DFT results

crystal  symmetry  theory  result
Nb3CN  R3m  DFT-PBEsol  density of states within about 0.2 eV of the Fermi level 0.533 states/eV per atom; shear modulus (Hill average) 117.5 GPa; Young's modulus (Hill average) 307.7 GPa; elastic constant C11 463.7 GPa; elastic constant C12 148.8 GPa; elastic constant C13 197.3 GPa
ordered LiBr0.25Cl0.75  Pm-3m  a fit to the RPA's screening (on r2SCAN's bands)  inverse range of the screening 1.28 Å⁻¹
PtK2  P6_3/mmc  DFT-HSE06  calculated band gap 1.79 eV
BiMn2As  P-6m2  DFT-r2SCAN  density 7.76 g/cm³; cohesive energy 3.10 eV/atom; states at Fermi level 0.37 per eV per atom